Calculated properties

fcc Ir (space group Fm-3m)
functional: LAK
cell volume V: 58.48 Å³
number of atoms in the cell: 4

FeGa3O6 (space group No. 6)
functional: r2SCAN meta-GGA
unit-cell volume (Z = 1): 111.5 Å³

MgAu2Zn (space group No. 71)
functional: r2SCAN meta-GGA
unit-cell volume: 131.5 Å³
number of atoms in the cell: 8
volume per atom: 16.44 Å³

Pd7Al (space group No. 225)
functional: OFR2
conventional cell volume: 462.3 Å³
number of atoms in the cell: 32

H4NF (space group No. 215)
functional: DFT-LDA
unit-cell volume: 31.55 Å³
number of formula units Z: 1
volume per atom: 5.259 Å³

CoGa3 (space group No. 136)
functional: PET-OMATPES (a learned potential that was trained on r2SCAN), at its own relaxed structure and not DFT's
cell volume (Z = 4): 245.0 Å³

NiPtSb2 (space group P-3m1)
functional: OFR2
cell volume: 74.93 Å³
number of atoms in the cell: 4

AgCu2Br4 (space group No. 82)
functional: HSE06 hybrid DFT
unit cell volume: 391.4 Å³
number of atoms in the cell: 14

Ba2FeI6 (space group No. 225)
functional: DFT-LDA
remark: doubtful
cell volume: 1233 Å³
number of atoms in the cell: 36

Hf2ZrSe6 (space group No. 164)
functional: PET-OMAD-S (machine-learned potential)
cell volume (9 atoms): 203.0 Å³

Ta2Nb3B6 (space group No. 65)
functional: DFT (PBE)
cell volume (22 atoms): 238.0 Å³

KEuS2 (space group No. 166)
functional: r2SCAN+rVV10
unit cell volume (hexagonal axes, 12 atoms): 322.4 Å³

cubic LaAlO3 (space group Pm-3m)
functional: DFT (PBEsol)
unit cell volume: 53.63 Å³
number of formula units Z: 1

scheelite strontium tungstate (space group No. 88)
functional: r2SCAN meta-GGA
conventional cell volume: 352.0 Å³
number of atoms in the cell: 24

ThCr2Si2-type LaNi2As2
functional: r2SCAN meta-GGA
unit cell volume: 173.0 Å³
number of atoms in the cell: 10

B1 calcium sulfide
functional: PBE+D3(BJ)
cell volume (Z = 4): 178.6 Å³

CdO (cadmium oxide) (space group No. 160)
functional: r2SCAN meta-GGA
unit cell volume (hexagonal axes): 297.3 Å³
number of atoms in the cell: 18

TiCu2Ga (space group No. 123)
functional: DFT-LDA
cell volume V (Z = 1): 52.13 Å³

Ca2Co2Cu (space group No. 71)
functional: r2SCAN meta-GGA
remark: doubtful: the cell isn't fully relaxed
volume of the conventional unit cell (10 atoms): 191.8 Å³
volume per atom: 19.18 Å³

Ga2NAs (space group No. 31)
functional: DFT (PBEsol)
unit cell volume: 129.5 Å³
number of formula units Z: 2

AlAs3O9 (space group No. 9)
functional: r2SCAN meta-GGA
unit cell volume: 677.6 Å³
number of atoms in the cell: 52

SnC (tin carbide) (space group No. 156)
functional: PET-OMAD-S (machine-learned potential)
unit-cell volume: 159.4 Å³
number of formula units Z: 5

Pd2Au5AgHg (space group No. 1)
functional: PET-MAD-S 1.6 (machine-learned potential)
volume of the conventional unit cell (9 atoms): 157.1 Å³

Cd2HfO4 (space group No. 55)
functional: DFT (PBE)
unit cell volume (14 atoms): 188.8 Å³